Calculated properties

As2Se3 (R-3m), temperature: 600, doping: 20
functional: scattering in proportion to the density of states in r2SCAN with spin-orbit coupling
thermopower at 600 K for electron doping of 10²⁰ cm⁻³ in the DOS scattering model: -40 uV/K
Seebeck coefficient at 600 K and a hole concentration of 10²⁰ cm⁻³ (scattering rate proportional to the DOS): 57 uV/K